trigonal SrLaTe<sub>2</sub> [P-3m1, trigonal], wavelength: 633, thickness: 10 / r2SCAN, for the best-conducting or the mean polarisation / lowest plasmon excitation energy (polarization-averaged or polarized along the best-conducting direction): 1.33 eV